{"compound": "Pt₂SrO₄", "space_group": "I4₁/a, #88", "method": "r2SCAN", "product of resistivity and electron mean free path along the least favourable axis [×10⁻¹⁶ Ω m²]": 26.5}
{"compound": "Cu₂Ca₃Ge₄", "space_group": "C2/m, #12", "method": "r2SCAN", "product of resistivity and electron mean free path along the least favourable axis [×10⁻¹⁶ Ω m²]": 50.0}
{"compound": "Zn₂Pd₃Ca", "space_group": "P6/mmm, #191", "method": "r2SCAN", "product of resistivity and electron mean free path along the least favourable axis [×10⁻¹⁶ Ω m²]": 25.5}
{"compound": "FePtSnO6", "space_group": "P42nm", "method": "r2SCAN+U", "product of resistivity and electron mean free path along the least favourable axis [×10⁻¹⁶ Ω m²]": 248}
{"compound": "Ba6RhPtAg", "space_group": "P-31c", "method": "r2SCAN", "product of resistivity and electron mean free path along the least favourable axis [×10⁻¹⁶ Ω m²]": 59.8}
{"compound": "PdNiNb₆", "space_group": "I4/mmm, #139", "method": "r2SCAN", "product of resistivity and electron mean free path along the least favourable axis [×10⁻¹⁶ Ω m²]": 13.4}
{"compound": "Y3Ir3Si2", "space_group": "Pnma", "method": "r2SCAN", "product of resistivity and electron mean free path along the least favourable axis [×10⁻¹⁶ Ω m²]": 58.6}
{"compound": "Zn₂Mg₃La", "space_group": "C2/m, #12", "method": "r2SCAN", "product of resistivity and electron mean free path along the least favourable axis [×10⁻¹⁶ Ω m²]": 23.7}
{"compound": "SnAuGeTe₃", "space_group": "P2₁/m, #11", "method": "r2SCAN+rVV10", "product of resistivity and electron mean free path along the least favourable axis [×10⁻¹⁶ Ω m²]": 57.5}
{"compound": "Ti₉O₂N₄", "space_group": "P-3c1, #165", "method": "r2SCAN", "product of resistivity and electron mean free path along the least favourable axis [×10⁻¹⁶ Ω m²]": 21.1}
{"compound": "In₂Y₂Sr", "space_group": "P4/mbm, #127", "method": "r2SCAN", "product of resistivity and electron mean free path along the least favourable axis [×10⁻¹⁶ Ω m²]": 34.2, "degree of spin polarization of the current [%]": -14}
{"compound": "AlNb₄Ti", "space_group": "P2₁/m, #11", "method": "r2SCAN", "product of resistivity and electron mean free path along the least favourable axis [×10⁻¹⁶ Ω m²]": 12.9}
{"compound": "Zn₂Pt₂Sr", "space_group": "I4/mmm, #139", "method": "r2SCAN", "product of resistivity and electron mean free path along the least favourable axis [×10⁻¹⁶ Ω m²]": 16.3}
{"compound": "Pt₄NiFe₃", "space_group": "Pmma, #51", "method": "r2SCAN", "product of resistivity and electron mean free path along the least favourable axis [×10⁻¹⁶ Ω m²]": 16.3, "degree of spin polarization of the current [%]": 83}
{"compound": "Ni₄Zr₂HfAs₄", "space_group": "Pm, #6", "method": "r2SCAN", "product of resistivity and electron mean free path along the least favourable axis [×10⁻¹⁶ Ω m²]": 145}
{"compound": "Ta₂AuSe₆", "space_group": "C2/m, #12", "method": "r2SCAN+rVV10", "product of resistivity and electron mean free path along the least favourable axis [×10⁻¹⁶ Ω m²]": 284}
{"compound": "ScIr3B4", "space_group": "P63/m", "method": "r2SCAN", "product of resistivity and electron mean free path along the least favourable axis [×10⁻¹⁶ Ω m²]": 61.2}
{"compound": "SnZn₂Rh₄Mn", "space_group": "P4/mmm, #123", "method": "r2SCAN", "product of resistivity and electron mean free path along the least favourable axis [×10⁻¹⁶ Ω m²]": 15.6}
{"compound": "AlCuNi₄", "space_group": "P-1, #2", "method": "r2SCAN", "product of resistivity and electron mean free path along the least favourable axis [×10⁻¹⁶ Ω m²]": 12.3, "degree of spin polarization of the current [%]": 62}
{"compound": "Sr5CaAu6", "space_group": "Immm", "method": "r2SCAN", "product of resistivity and electron mean free path along the least favourable axis [×10⁻¹⁶ Ω m²]": 12.7}
{"compound": "Y3Pd2Ga9", "space_group": "Immm", "method": "r2SCAN", "product of resistivity and electron mean free path along the least favourable axis [×10⁻¹⁶ Ω m²]": 45.9}
{"compound": "Ba2LaIn2Bi4", "space_group": "C2/m", "method": "r2SCAN+rVV10", "product of resistivity and electron mean free path along the least favourable axis [×10⁻¹⁶ Ω m²]": 102}
{"compound": "Pt₅Pd₂Sb", "space_group": "Pbam, #55", "method": "r2SCAN", "product of resistivity and electron mean free path along the least favourable axis [×10⁻¹⁶ Ω m²]": 14.9}
{"compound": "ZnAg₅", "space_group": "Cm, #8", "method": "r2SCAN", "product of resistivity and electron mean free path along the least favourable axis [×10⁻¹⁶ Ω m²]": 10.9}
{"compound": "CuMo₄Nb₅", "space_group": "P4/mmm, #123", "method": "r2SCAN", "product of resistivity and electron mean free path along the least favourable axis [×10⁻¹⁶ Ω m²]": 18.3}
{"compound": "CuAgAu4Zn2", "space_group": "R-3m", "method": "r2SCAN", "product of resistivity and electron mean free path along the least favourable axis [×10⁻¹⁶ Ω m²]": 12.0}
{"compound": "ZrHf₂C₂", "space_group": "R-3m, #166", "method": "r2SCAN", "product of resistivity and electron mean free path along the least favourable axis [×10⁻¹⁶ Ω m²]": 22.6}
{"compound": "RhEu₂SbO₇", "space_group": "Imma, #74", "method": "r2SCAN", "product of resistivity and electron mean free path along the least favourable axis [×10⁻¹⁶ Ω m²]": 152, "degree of spin polarization of the current [%]": 100}
{"compound": "RuMgBaP", "space_group": "P4/nmm, #129", "method": "r2SCAN+rVV10", "product of resistivity and electron mean free path along the least favourable axis [×10⁻¹⁶ Ω m²]": 126}
{"compound": "VOTe", "space_group": "Pmmn, #59", "method": "r2SCAN+rVV10", "product of resistivity and electron mean free path along the least favourable axis [×10⁻¹⁶ Ω m²]": 106, "degree of spin polarization of the current [%]": -23}
{"compound": "Zr2VFe5B2", "space_group": "P4/mbm", "method": "r2SCAN", "product of resistivity and electron mean free path along the least favourable axis [×10⁻¹⁶ Ω m²]": 32.4}
{"compound": "AgPt₃B", "space_group": "C2/m, #12", "method": "r2SCAN", "product of resistivity and electron mean free path along the least favourable axis [×10⁻¹⁶ Ω m²]": 14.7}